Simulation summary

compound & space group & functional & result \\
\hline
monoclinic Rb2Ag2SrCl6 & C2/m, #12 & r2SCAN+rVV10 & minimum silver–chlorine bond distance d_min 2.44 Å; minimum strontium–chlorine bond distance d_min 2.85 Å; minimum rubidium–chlorine bond distance d_min 3.26 Å \\
monoclinic Rb2MgBe2Se4 & C2/m, #12 & r²SCAN & minimum beryllium–selenium bond distance d_min 2.20 Å; minimum magnesium–selenium bond distance d_min 2.68 Å; minimum rubidium–selenium bond distance d_min 3.42 Å \\